First-principles data

Q: What does GFN1-xTB (tight binding) give for zinc-blende BeSe?
A: The cell volume is 136.1 Å³, the number of atoms in the cell is 8 and the volume per atom is 17.01 Å³.

Task: estimate the HISS result for Hf3Sc3Ru4Ga2 (I4/mmm).
Answer: unit cell volume 410.2 Å³ and number of formula units Z 2